According to r²SCAN+rVV10, amorphous Si26.3La15.4O23.3N35 (remark: a learned potential made the glass) has a vibrational entropy at 300 K of 2.00 k_B per atom and a zero-point energy of 88.8 meV/atom.
According to r²SCAN+rVV10, amorphous Hf$_{0.82}$Si$_{0.13}$Y$_{0.05}$O$_{1.975}$ (remark: a learned potential made the glass) has a vibrational entropy at 300 K of 2.37 k_B per atom and a zero-point energy of 71.8 meV/atom.